Formula & Symmetry & System & Method & Workfunction [eV] \\
\hline
Pt$_8$DyP$_2$ & C2/m, no. 12 & (20-1) face & r2SCAN & 5.33 \\
Mo$_2$RbO$_6$ & Cmmm, no. 65 & (151) face & r2SCAN & 4.37 \\
CuS$_{2}$ & Pnnm & (010) surface plane, S termination above Cu & r2SCAN & 5.30 \\
Y2RuNi & P4/mmm & (110) surface, 9.5 Å film & HSE06 & 3.34 \\
Al$_7$Au$_3$Dy & R-3c, no. 167 & (10-11) face, Al termination above AuAl & r2SCAN & 4.19 \\
ordered W$_{0.75}$Mo$_{0.25}$ & Immm & (101) surface plane, W termination above Mo & r2SCAN & 3.92 \\
PbLaS & Pmmn & (111) surface plane & r2SCAN+rVV10 & 3.18 \\
L12 Cu$_{3}$Al & Pm$\bar{3}$m & (111) surface plane & r2SCAN & 4.86 \\